{"formula": "SrLaZn2", "sg": "P4/mmm", "xc": "r²SCAN", "remark": "metallic, and in good metals electrons carry most of the heat", "Pugh's ratio B/G": 1.57, "compressional wave velocity [km s⁻¹]": 3.58, "transverse wave speed c_T [km s⁻¹]": 2.10, "Debye-averaged speed of sound [km s⁻¹]": 2.33, "θ_D [K]": 229, "lower limit of lattice thermal conductivity [W/m·K]": 0.47}
{"formula": "IrBr3", "sg": "C2/m", "xc": "r²SCAN+rVV10", "vib. free energy (50 K) [meV atom⁻¹]": 27, "vib. free energy (100 K) [meV atom⁻¹]": 21, "vib. free energy (200 K) [meV atom⁻¹]": -1, "vib. free energy (298 K) [meV atom⁻¹]": -35, "vib. free energy (600 K) [meV atom⁻¹]": -181, "vib. free energy (1000 K) [meV atom⁻¹]": -435}
{"formula": "orthorhombic BaSc2O4", "sg": "Cmcm, no. 63", "case": "substitutional nitrogen impurity at the oxygen site (next to 3 Sc), 1 out of 24", "xc": "PBEsol", "calculated energy gap between occupied and unoccupied states [eV]": 0.407}
{"formula": "Sc6AuAl5", "sg": "Cmmm", "xc": "r²SCAN", "Sc 3d contribution to N(E_F) in states per eV per Sc atom": 0.73, "Au 5d contribution to N(E_F) in states per eV per Au atom": 0.25, "Al 3p contribution to N(E_F) in states per eV per Al atom": 0.18}
{"formula": "Rb3K3ZnF8", "sg": "R-3m", "xc": "r²SCAN+SOC", "hole-band spin splitting [meV]": 0.00, "k-linear spin-splitting coefficient of the valence band [eV Å]": 0.00, "conduction-band spin splitting [meV]": 0.00, "spin-splitting parameter α of the conduction band [eV Å]": 0.00}
{"formula": "film of FePd (001) on TlCl (100)", "xc": "r²SCAN+rVV10", "remark": "this method failed a lab check: work of separation", "work of separation W_sep [J m⁻²]": 0.70}
{"formula": "rhombohedral Sn3Se4", "sg": "R-3m, no. 166", "xc": "r²SCAN+rVV10", "remark": "without LO-TO splitting", "top zone-centre optical mode [cm⁻¹]": 201}
{"formula": "orthorhombic Y3RhZn2", "sg": "Cmmm, no. 65", "xc": "r²SCAN", "SC gap [meV]": 0.028, "London magnetic penetration depth [nm]": 68, "coherence length ξ [nm]": 2300, "electronic specific heat coefficient γ including electron-phonon enhancement [mJ/(K² mol of formula units)]": 11, "sum of the spin-up and spin-down DOS at the Fermi energy [per eV per atom]": 0.54, "ω_p [eV]": 3.4}